Task: estimate the BEEF-vdW result for Au5InSb (P4/mmm, No. 123).
Answer: unit cell volume (7 atoms) 152.1 Å³ and volume per atom 21.72 Å³

Q: What does SG4 give for ZrSn2GeO8 (I-4)?
A: The unit cell volume (Z = 2) is 261.1 Å³.

Task: estimate the LDA result for MgZrTe2 (P63/mmc, No. 194).
Answer: unit cell volume 190.8 Å³ and number of formula units Z 2

Q: What does PBE give for YMnAu2Sn (P42/mnm)?
A: The unit cell volume is 427.0 Å³ and the number of formula units Z is 4.

Task: estimate the vdW-DF-cx result for W2IrPt (I4/mmm, No. 139).
Answer: unit cell volume 119.5 Å³, number of formula units Z 2 and volume per atom 14.93 Å³

Q: What does r2SCAN+rVV10 give for KFeSb2 (Pmma, No. 51)?
A: The unit cell volume is 465.0 Å³ and the number of formula units Z is 4.

Q: What does PBEsol give for SnPbGe2 (Pmn21, No. 31)?
A: The unit cell volume (8 atoms) is 241.2 Å³ and the volume per atom is 30.15 Å³.

Q: What does MACE-MPA-0+D3(BJ) (machine-learned potential) give for MgCdZn2O4 (Amm2)?
A: The unit cell volume is 219.3 Å³ and the number of formula units Z is 2.

Task: estimate the rVV10 result for Zn2HgN6F6 (C2/m, No. 12).
Answer: unit cell volume (30 atoms) 450.6 Å³

Q: What does HSE06 give for Ti3Rh6In2Sn (Immm, No. 71)?
A: The unit cell volume (24 atoms) is 367.9 Å³.

Task: estimate the PET-OMAD-S (machine-learned potential) result for BaLi (Pm-3m, No. 221).
Answer: unit cell volume (2 atoms) 81.09 Å³

Task: estimate the r2SCAN result for Ca2MnAs2 (Cmc21, No. 36).
Answer: unit cell volume (20 atoms) 488.2 Å³

Task: estimate the r2SCAN result for GaN (gallium nitride) (P63/mmc, No. 194).
Answer: unit cell volume 44.84 Å³ and number of atoms in the cell 4

Task: estimate the r2SCAN+U+rVV10 result for VSeF2 (Pmmn, No. 59).
Answer: unit cell volume 285.3 Å³, number of formula units Z 4 and volume per atom 17.83 Å³

Q: What does r2SCAN+rVV10 give for GaAlSeS (P3m1)?
A: The unit cell volume is 92.74 Å³ and the number of formula units Z is 1.

Task: estimate the Stillinger-Weber (force field) result for HgZn3S2Se2 (Pmm2).
Answer: unit cell volume (8 atoms) 181.4 Å³

Task: estimate the rev-vdW-DF2 result for WTe2 (tungsten ditelluride) (C2/m, No. 12).
Answer: unit cell volume (12 atoms) 315.1 Å³ and volume per atom 26.26 Å³

Q: What does PET-MAD-S 1.6+D3(BJ) (machine-learned potential) give for InGa4Sb5 (Imm2, No. 44)?
A: The unit cell volume (20 atoms) is 590.9 Å³.

Task: estimate the r2SCAN+U result for BaCo(SO4)2 (R-3, No. 148).
Answer: unit cell volume (hexagonal axes) 457.2 Å³, number of formula units Z 3 and volume per atom 12.70 Å³

Q: What does r2SCAN+rVV10 give for TlCuSe2 (P-4m2, No. 115)?
A: The unit cell volume is 101.2 Å³ and the number of atoms in the cell is 4.

Q: What does r2SCAN+rVV10 give for SnBiSbTe (R3m)?
A: The unit cell volume (hexagonal axes, Z = 3) is 391.3 Å³.

Task: estimate the r2SCAN result for Dy2TeS2 (Immm, No. 71).
Answer: unit cell volume (10 atoms) 300.8 Å³ and volume per atom 30.08 Å³

Q: What does LDA give for NbW3 (P4/mmm, No. 123)?
A: The unit cell volume is 62.75 Å³ and the number of formula units Z is 1.

Task: estimate the r2SCAN result for Ca2MgO3 (Immm).
Answer: unit cell volume 148.2 Å³ and number of formula units Z 2

Q: What does PBE give for TiIrAl (P3m1)?
A: The unit cell volume (Z = 1) is 46.18 Å³ and the volume per atom is 15.39 Å³.

Task: estimate the PBE result for Li3PS4 (lithium thiophosphate) (I-42m, No. 121).
Answer: unit cell volume (Z = 2) 320.5 Å³

Q: What does SevenNet-l3i5 (machine-learned potential) give for ZnInPO (Pmc21, No. 26)?
A: The unit cell volume (8 atoms) is 145.9 Å³.

Q: What does r2SCAN+U give for MnTa2O5F2 (C2/c)?
A: The unit cell volume (40 atoms) is 494.8 Å³.

Task: estimate the PBEsol result for Co2AuCu2In (P3m1, No. 156).
Answer: unit cell volume 80.18 Å³, number of formula units Z 1 and volume per atom 13.36 Å³

Task: estimate the r2SCAN result for RhPdZnAl (P4mm, No. 99).
Answer: unit cell volume (4 atoms) 54.38 Å³

Task: estimate the PBEsol0 result for Sr4SnTe5 (R-3m, No. 166).
Answer: unit cell volume (hexagonal axes) 1060 Å³ and number of atoms in the cell 30

Q: What does r2SCAN give for CsNbMoO6 (Cc, No. 9)?
A: The unit cell volume (Z = 4) is 571.7 Å³.